Calculated properties

Formula; Space group; Functional; Average imaginary part of the interband relative permittivity (800–2500 nm)
Ba2Rh5Ge4; No. 69; DFT (r2SCAN); 31
ScVP; No. 129; DFT (r2SCAN); 31
MnPtGa; P-6m2; DFT (r2SCAN); 20
PrCuAl3; I4mm; DFT (r2SCAN); 34
CaLaRh2Al; No. 44; DFT (r2SCAN); 34
CoRh2Al8; No. 71; DFT (r2SCAN); 31
LaAgSn; No. 62; DFT (r2SCAN); 22
Ti8FeRh3; No. 123; DFT (r2SCAN); 43
Ta4GaGe; No. 124; DFT (r2SCAN); 28
ScZrRuGa; P4mm; DFT (r2SCAN); 30
Y2Rh2Sn; No. 15; DFT (r2SCAN); 35
ZrTaGa; No. 69; DFT (r2SCAN); 33
Mg2TiIn4; No. 139; DFT (r2SCAN); 27
Hf2Al3Ge3; No. 115; DFT (r2SCAN); 48
La2IrPt; No. 11; DFT (r2SCAN); 14